First-principles data

Q: What does r2SCAN+U give for magnesium manganese oxide (Mg2MnO4) in P4_122, no. 91?
A: The gap slope with pressure is 24.0 meV/GPa, the calculated gap slope with log volume is -3.98 eV, the calculated least direct gap slope with log volume is -3.74 eV, the log moment slope with log volume is 0.38 and the hydrostatic bulk modulus is 166 GPa.